[hybrid DFT (HSE06)] CeTh3O8 (R-3m): enthalpy of formation = -3.88 eV atom⁻¹
[r²SCAN+rVV10 shifted to the HSE06 gap] BiAuS2 (P1): theoretical excess of the optical onset over the energy gap = 0.13 eV, direct absorption edge (α = 10 μm⁻¹) = 2.23 eV, absorption coefficient at 589 nm from direct transitions = 7.6 per μm, η_max of an ideal 0.5 μm thick solar cell (direct transitions only) = 27.9 %
[DFT (r2SCAN)] BaPd4Si12 (Im-3): real part of the dielectric constant at a wavelength of 633 nm = 0.52, ε2 at 633 nm = 21
[HSE06 with r²SCAN's spin-orbit shift] InSe/WS2 van der Waals heterostructure: theoretical energy gap of WS2 = 2.04 eV, theoretical energy gap of InSe = 2.39 eV
[hybrid DFT (HSE06)] a-O66.67Zr33.33, Co interstitial (remark: this method missed its lab check; a learned potential made the glass): standard deviation of the site distribution of vertical levels for the +3 to +2 transition, referenced to the valence band top = 0.44 eV, standard deviation of the site distribution of vertical levels for the +2 to +1 transition, referenced to the valence band top = 0.29 eV, standard deviation of the site distribution of vertical levels for the +1 to +2 transition, referenced to the valence band top = 0.25 eV, standard deviation of the site distribution of vertical levels for the 0 to +1 transition, referenced to the valence band top = 0.34 eV
[DFT (r2SCAN)] IrV2Te6 (C2/m): DOS(EF) = 0.22 per eV per atom
[r²SCAN+rVV10 with HSE06 band edges] BaAl2Te4 (P4/nbm), H interstitial: zero-phonon line energy E_ZPL for capture of a hole by the defect with charge 0 = 1.49 eV, lattice relaxation energy for hole capture by the 0 charge state = 1.00 eV, mean phonon energy ħω for hole capture at q = 0 = 110 meV, classical activation barrier to radiationless hole capture at a centre of charge 0 = 0.06 eV
[DFT (r2SCAN)] Cu2PO4 (P-1), at 300 K: cutoff frequency for 90% of the phonon heat transport = 242 cm⁻¹
[DFT (r2SCAN)] Cr13Mn3 (Amm2): worst-axis resistivity scaling figure of merit ρ0 × λ = 23.3 ×10⁻¹⁶ Ω m², current spin polarization = 26 %
[DFT (r2SCAN)] SrLaInO4 (Pca21): Bader volume averaged over Sr sites = 17.2 Å3, Bader volume averaged over La sites = 19.6 Å3, Bader volume averaged over In sites = 11.4 Å3, Bader volume averaged over O sites = 15.3 Å3
[DFT (r2SCAN)] LiAu2 (Cmcm): cell volume per atom = 16.1 A^3/atom
[SevenNet-l3i5 (machine-learned potential)] ordered MgZn0.5Cd0.5PtO4 (Imm2) (remark: without LO-TO splitting): highest phonon wavenumber at q = 0 (without LO–TO splitting) = 631 cm⁻¹
[HSE06, as a correction to r²SCAN+rVV10] IrTaO4 (I41md), (100)-oriented surface: surface ionisation energy calculated with HSE06 = 6.57 eV, surface electron affinity (EA) from the HSE06 hybrid functional = 4.06 eV
[r²SCAN+U] Ce4Pu3O12 (P-1): NN Pu–O separation = 2.23 angstrom, NN Ce–O separation = 2.31 angstrom
[DFT (r2SCAN)] CuAg2Zn4 (C2/m): plasma energy ħω_p = 7.16 eV, root-mean-square Fermi velocity = 10.4 ×10⁵ m/s, ρλ = 10.8 ×10⁻¹⁶ Ω m², minimum plasma frequency = 6.37 eV, Drude plasma energy (maximum over directions) = 7.67 eV, figure of merit ρλ along the optimal transport axis = 9.48 ×10⁻¹⁶ Ω m²
[hybrid DFT (HSE06)] CsSmSe4 (P4/nbm) (remark: 4f levels left out): theoretical Eg^dir = 1.98 eV
[r²SCAN+rVV10] C10H14B2Cl4N2O4Pt (P-1): NN H–O separation = 0.97 angstrom, NN N–H separation = 1.03 angstrom, NN H–C separation = 1.08 angstrom, NN B–O separation = 1.36 angstrom, distance between nearest carbon atoms = 1.38 angstrom, NN H–Cl separation = 2.23 angstrom
[r²SCAN+U] Zn2Mn(PO4)2 (P21/c): 11 component of the elastic stiffness tensor in Voigt notation = 164 GPa, 12 component of the elastic stiffness tensor in Voigt notation = 78.8 GPa, 13 component of the elastic stiffness tensor in Voigt notation = 59.9 GPa, 22 component of the elastic stiffness tensor in Voigt notation = 124 GPa, 23 component of the elastic stiffness tensor in Voigt notation = 60.3 GPa, 33 component of the elastic stiffness tensor in Voigt notation = 81.6 GPa
[DFT (r2SCAN)] Mg3Mn2Ti5N10 (Cm): enthalpy of formation = -1.44 eV atom⁻¹
[DFT (r2SCAN)] Li17Zr9N17 (R3m): magnetic moment = 0.00 Bohr magnetons per atom
[DFT (r2SCAN)] BaMg2ZnSi (I4mm): 11 component of the elastic stiffness tensor in Voigt notation = 90.0 GPa, 12 component of the elastic stiffness tensor in Voigt notation = 20.5 GPa, 13 component of the elastic stiffness tensor in Voigt notation = 27.5 GPa, 33 component of the elastic stiffness tensor in Voigt notation = 74.1 GPa, 44 component of the elastic stiffness tensor in Voigt notation = 40.0 GPa, 66 component of the elastic stiffness tensor in Voigt notation = 33.4 GPa
[r²SCAN+rVV10] CoAu3(NH3)6(CN)6·2H2O (P-1): cell volume per atom = 10.0 A^3/atom
[r²SCAN+rVV10] FrSrAs (P4/nmm): energy separation between the two highest valence bands = 0.00 eV
[r²SCAN+rVV10 with HSE06 band edges] Ga4Se3S (P63mc), S vacancy: zero-phonon line energy E_ZPL for capture of a hole by the defect with charge -1 = 1.14 eV, lattice relaxation energy for hole capture by the -1 charge state = 0.45 eV, mean phonon energy ħω for hole capture at q = -1 = 19 meV, lower bound on the Huang–Rhys factor S for hole capture in charge state -1 = 24.1, classical activation barrier to radiationless hole capture at a centre of charge -1 = 0.27 eV, emission maximum assuming radiative hole capture by a center of charge -1 = 0.69 eV
[rev-vdW-DF2] Hf3TaSe8 (P-3m1): density of electronic states g(E) within roughly 0.4 eV on either side of the Fermi level = 0.249 states/eV per atom
[DFT (r2SCAN)] VMoB2 (Pmc21): worst-axis resistivity scaling figure of merit ρ0 × λ = 11.5 ×10⁻¹⁶ Ω m²
[DFT (r2SCAN)] Ca2ScRh7P3 (I-4m2): ρ = 7.43 g/cm³
[DFT (r2SCAN)] Mg2V2Rh5Al (R-3m): enthalpy of formation = -0.62 eV atom⁻¹
[PBEsol+SOC] Mn3Ge (I4/mmm), +1% biaxial strain in the (100) plane (remark: not the ground state): magnetic moment = 1.17 Bohr magnetons per atom [experimental value: unstrained Mn3Ge (D0_22, I4/mmm): saturation moment per atom = 0.23 μB (298 K, composition Mn3.4Ge)]
[DFT (r2SCAN)] Fe4Ni15Si (P4/mmm): ρ = 8.73 g/cm³, formation energy with respect to competing phases = 9 meV/atom, cohesive energy Ec = 4.84 eV atom⁻¹, DOS at EF = 0.62 per eV per atom
[r²SCAN+rVV10] ordered Na0.5Li0.5GeCl3 (R3): Ge 4s orbital occupancy per atom = 1.9, barycentre of the filled part of the Ge 4s band referenced to the valence band edge Ev = -5.33 eV, Ge 4p orbital occupancy per atom = 1.6, Cl 3p orbital occupancy per atom = 5.5, barycentre of the filled part of the Cl 3p band referenced to the valence band edge Ev = -2.33 eV
[r²SCAN+rVV10] Ba4AlP4 (P42/nmc): enthalpy of formation = -1.16 eV atom⁻¹